First-principles data

* diamond-type C(110)–Rh(111) interface: r2SCAN+rVV10 interface distance d_int 1.86 Å
* CuZn(110) on In2O3(110) (bixbyite structure): r2SCAN+rVV10 interface distance d_int 2.05 Å
* baddeleyite-type ZrO2(−111)–Zn(0001) interface: r2SCAN+rVV10 interface distance d_int 2.26 Å
* YTaO4(010)–Nb(110) interface: r2SCAN+rVV10 interface distance d_int 1.59 Å
* SrMoO4(001)–Ag(111) interface: r2SCAN+rVV10 interface distance d_int 2.44 Å
* LiYF4(101)–Al3Sc(111) interface: r2SCAN+rVV10 interface distance d_int 1.94 Å
* Na(110) on HfO2(001) (tetragonal zirconia structure): r2SCAN+rVV10 interface distance d_int 1.62 Å
* Na2O(111)–Tl(0001) interface: r2SCAN+rVV10 interface distance d_int 2.71 Å
* NaTaO3(010)–Cu(111) interface: r2SCAN+rVV10 interface distance d_int 2.12 Å
* corundum-type Al2O3(11−20)–Sn(100) interface: r2SCAN+rVV10 interface distance d_int 2.54 Å
* Sb(0001) on Li-ended LiAlO2(101) (γ-LiAlO2 structure): r2SCAN+rVV10 interface distance d_int 2.45 Å